Compound	Symmetry	Functional	Remark	Result
orthorhombic GaAl5P6	C222	PET-OMAD-S (machine-learned potential)	-	lowest Γ-point phonon frequency excluding acoustic modes (imaginary reported as negative) 106.0 1/cm; mean linear thermal expansivity at 300 K 3.074 10⁻⁶/K; Grüneisen constant γ at 300 K 0.446; heat capacity Cp at 300 K 251.3 J/(mol K); entropy at 298.15 K 268.6 J/(mol K)
orthorhombic CaYIr2Ga	Imm2	r2SCAN meta-GGA	-	energy above the convex hull 3 meV per atom; cohesive energy of the solid 5.45 eV/atom; DOS at the Fermi level 0.55 per eV per atom; unenhanced Sommerfeld coefficient γ 6.45 mJ/(mol K²); volumetric mass density 9.61 g cm⁻³; ΔHf (incl. SOC) -0.775 eV/atom
cubic Hf2MnRu	Fm-3m	PBEsol+DMFT	-	γ 18.400 mJ/(mol K²)
orthorhombic Mn8Co2C	Pmmm	r2SCAN meta-GGA	-	energy above the convex hull 158 meV per atom; cohesive energy of the solid 3.90 eV/atom; DOS at the Fermi level 0.65 per eV per atom; unenhanced Sommerfeld coefficient γ 16.9 mJ/(mol K²); volumetric mass density 7.04 g cm⁻³
amorphous Al-Zr-Si-O (cation ratio Al:Zr:Si = 70:24:6)	-	r2SCAN+rVV10	a learned potential made the glass	lattice vibrational entropy at 300 K 1.76 k_B per atom; zero-point vibrational energy (ZPVE) 86.0 meV per atom
ZrIr5Al4	P4/mmm	r2SCAN meta-GGA	-	energy above the convex hull 0.0 meV per atom; cohesive energy of the solid 6.61 eV/atom; DOS at the Fermi level 0.21 per eV per atom; unenhanced Sommerfeld coefficient γ 4.9 mJ/(mol K²); volumetric mass density 13.54 g cm⁻³; ΔHf (incl. SOC) -1.014 eV/atom
NH4TcO4	I41/a	r2SCAN+rVV10	-	heat capacity Cv at 50 K 35 J/(mol K); heat capacity Cv at 100 K 71 J/(mol K); heat capacity Cv at 200 K 114 J/(mol K); heat capacity Cv at 298 K 136 J/(mol K); heat capacity Cv at 600 K 175 J/(mol K); heat capacity Cv at 1000 K 203 J/(mol K)
trigonal Li2LaAcSi2	P-3m1	r2SCAN meta-GGA	-	energy above the convex hull 4 meV per atom; cohesive energy of the solid 3.91 eV/atom; DOS at the Fermi level 0.10 per eV per atom; unenhanced Sommerfeld coefficient γ 1.50 mJ/(mol K²); volumetric mass density 4.93 g cm⁻³; ΔHf (incl. SOC) -0.584 eV/atom